Simulation summary

trigonal BrCl<sub>3</sub>Mg<sub>2</sub> (P3m1, No. 156); PET-MAD-S 1.6+D3(BJ) (machine-learned potential); conventional cell volume: 138.7 Å³; number of formula units Z: 1
triclinic As<sub>2</sub>Li<sub>3</sub>Mo<sub>2</sub>O<sub>14</sub>Sc (P-1, No. 2); DFT-PBE; conventional cell volume (22 atoms): 272.8 Å³; volume per atom: 12.40 Å³
tetragonal Fe<sub>5</sub>Sc<sub>4</sub>Zr (P4/mmm, No. 123); r2SCAN+rVV10 (remark: doubtful: the cell's symmetry or starting geometry may have kept it from a lower structure); unit cell volume: 168.0 Å³; number of formula units Z: 1
rhombohedral BTO; CHGNet 0.3.0 (machine-learned potential); cell volume V (hexagonal axes, 15 atoms): 203.4 Å³